Simulation summary

r²SCAN+U run on NdCrO4 (I41/amd) (remark: 4f moments left out) finished: total magnetic moment per formula unit = 0.00 μB
PBE run on Lu2Co12P7 (P-6) finished: magnetic moment per formula unit = 4.81 μB
r²SCAN+rVV10 run on RbNbSe2 (P21/m) finished: net magnetic moment = 0.00 μB per formula unit
PBEsol run on In2HfTi2Mo4S14 (P312) finished: magnetic moment per formula unit = 0.00 μB
r²SCAN+rVV10 run on GeSb2O7 (P21212) finished: magnetic moment = 0.00 μB/formula unit
r2SCAN run on TiCuSi (Pnma) finished: magnetic moment per formula unit = 0.00 μB
r²SCAN+rVV10 run on Y2PtAs (Cmcm) finished: total spin moment = 0.00 μB per formula unit
r²SCAN+rVV10 run on Rb2P3 (Fmmm) finished: magnetic moment = 0.00 μB/formula unit
r²SCAN+rVV10 run on NbTeSe (R3m) finished: total magnetic moment per formula unit = 0.84 μB
MS-PBEl run on VMo2S4 (C2/m) (remark: other calculations of this phase find no net moment) finished: total magnetic moment = 2.74 μB/formula unit
r²SCAN+rVV10 run on KNaH2 (P63/mmc) finished: magnetic moment per formula unit = 0.00 μB
SCAN+rVV10 run on Sr3Fe2O4Cl2 (I4/mmm) (remark: other calculations of this phase find no net moment) finished: magnetic moment = 7.63 μB/formula unit
PBEsol run on L10 CrPt (P4/mmm) finished: magnetic moment = 0.00 μB per formula unit
PBE run on MnGeO4 (Cmmm) (remark: not the ground state) finished: net moment = 3.0 μB/formula unit
revPBE run on La2TiFeO6 (P4/mmm) (remark: another spin order may be lower) finished: total spin moment = 1.77 μB per formula unit
HSE06 run on Fe5Al3 (Cmmm) finished: total magnetic moment = 12.58 μB/formula unit
r²SCAN+rVV10 run on Li2BaAu3 (Cmcm) finished: total spin moment = 0.00 μB/formula unit
r²SCAN+rVV10 run on In2GeSe (I-42d) finished: magnetic moment = 0.00 μB/formula unit
r2SCAN run on MgAlSi (P-62m) finished: total magnetic moment = 0.00 μB/formula unit
r²SCAN+rVV10 run on Ba3YBi3 (Cmce) finished: total spin moment = 0.00 μB/formula unit
r2SCAN run on Ti6CN5 (C2/m) finished: net magnetic moment = 0.00 μB per formula unit
r²SCAN+rVV10 run on BaZn2P2 (Pnma) finished: net magnetic moment per formula unit = 0.00 μB
r2SCAN run on CsLiTi2Ir11Sb2 (P4/mmm) finished: total spin moment per formula unit = 0.00 μB
r²SCAN+rVV10 run on rock-salt SrS (Fm-3m) finished: net moment = 0.00 μB/formula unit